DFT results

Formula  Theory  Remark  Allen-Feldman thermal conductivity at 600 K [W/(m K)]
non-crystalline Ti0.55Hf0.27Al0.18O1.91  r2SCAN+rVV10  a learned potential made the glass; this method failed its lab check; its conductivities tend to be low  1.23